Compound	Space group	Case	Functional	Remark	300 K electron mobility, perpendicular to the plane of strain [cm2/V·s]	Component of the hole mobility tensor normal to the strained plane at 300 K [cm2/V·s]
ordered In₀.₇₅Ga₀.₂₅N	No. 121	(001) in-plane biaxial strain of +1%	PBEsol on HSE06 bands + SOC	doubtful	3555	62.33